NiFe (space group R-3m); GGA-PBEsol; unit cell volume (hexagonal axes, 6 atoms): 64.44 Å³